Simulation summary

FeAsS in P21/c by r²SCAN => volume of the unit cell 170.6 Å³, number of formula units Z 4